DFT-HSE06 gives PbSnO₃ (space group I4/mcm, no. 140) a cell volume of 268.8 Å³, a number of formula units Z of 4 and a volume per atom of 13.44 Å³.

r2SCAN+D3(BJ)+SOC predicts that InGa₅As₆ (space group P3m1, no. 156) has a volume of the unit cell of 279.9 Å³ and a number of atoms in the cell of 12.

DFT-PBEsol gives hcp Ag a cell volume V (2 atoms) of 33.43 Å³ and a volume per atom of 16.72 Å³.

DFT-r2SCAN gives La2RuPt3As4 (space group P-4m2) a cell volume V (Z = 1) of 194.3 Å³.

PET-MAD-S 1.6 (machine-learned potential) predicts that Pt5In (space group C2/m) has a unit cell volume (Z = 2) of 191.7 Å³ and a volume per atom of 15.97 Å³.

r2SCAN+SOC gives L12 TaRh₃ a cell volume V of 57.68 Å³ and a number of atoms in the cell of 4.

DFT-r2SCAN gives YMgAuZn (space group F-43m, no. 216) a cell volume V of 320.3 Å³ and a number of formula units Z of 4.

PET-OMat-S (machine-learned potential) predicts that CoAlRuCu (space group I4/mmm, no. 139) has a unit cell volume of 200.3 Å³ and a number of atoms in the cell of 16.

DFT (LDA) predicts that ZnNi₂O₄ (space group I4₁/a, no. 88) has a unit cell volume of 262.5 Å³ and a number of atoms in the cell of 28.

SevenNet-l3i5 (machine-learned potential) gives ZrPtNi₂Pd₂ (space group Imm2, no. 44) a unit cell volume (Z = 2) of 180.4 Å³ and a volume per atom of 15.04 Å³.

DFT-r2SCAN predicts that Sr₂Ca₄TeSe₄S (space group C2, no. 5) has a conventional cell volume (24 atoms) of 676.9 Å³ and a volume per atom of 28.20 Å³.

SevenNet-0 (machine-learned potential) gives AgAuICl (space group Cm, no. 8) a cell volume of 293.3 Å³, a number of formula units Z of 2 and a volume per atom of 36.66 Å³.

r2SCAN+rVV10 gives RbTaCl₆ (space group F-43m, no. 216) a unit-cell volume (32 atoms) of 964.5 Å³ and a volume per atom of 30.14 Å³.

DFT-r2SCAN predicts that Zr₂GeSiO₈ (space group Imm2, no. 44) has a cell volume (24 atoms) of 257.0 Å³ and a volume per atom of 10.71 Å³.

r2SCAN+rVV10 predicts that CsAg2VSeS3 (space group P1) has a unit cell volume of 214.4 Å³, a number of atoms in the cell of 8 and a volume per atom of 26.80 Å³.

DFT-HSE06 predicts that SrZnSi₃ (space group I4mm, no. 107) has a conventional cell volume of 194.1 Å³ and a number of formula units Z of 2.

DFT-r2SCAN gives Al₂CTe (space group I-42d, no. 122) a unit-cell volume (16 atoms) of 298.7 Å³ and a volume per atom of 18.67 Å³.

DFT-r2SCAN predicts that Au₂ZnAl (space group C2/m, no. 12) has a unit-cell volume (Z = 4) of 253.0 Å³ and a volume per atom of 15.81 Å³.

MACE-MPA-0 (machine-learned potential) predicts that NaHgSbTe₄ (space group I-4, no. 82) (remark: doubtful: it relaxed to a cell whose proportions differ from the given one's by over 8%) has a unit cell volume of 568.1 Å³, a number of atoms in the cell of 14 and a volume per atom of 40.58 Å³.

DFT-PBEsol predicts that YTiGe (space group P4/nmm, no. 129) has a volume of the conventional unit cell (Z = 2) of 122.0 Å³.

DFT-r2SCAN predicts that Ba3WS6 (space group Fm-3m) has a unit-cell volume (Z = 4) of 1162 Å³ and a volume per atom of 29.05 Å³.

DFT-PBEsol gives AuAlTeSe (space group P4/nmm, no. 129) a cell volume (Z = 2) of 179.6 Å³.

MACE-MPA-0 (machine-learned potential) gives Cs₂MgSi (space group Cmcm, no. 63) a conventional cell volume of 682.8 Å³ and a number of formula units Z of 4.

DFT-PBE predicts that Ti2CN (space group R-3m) has a unit cell volume (hexagonal axes) of 118.4 Å³ and a number of formula units Z of 3.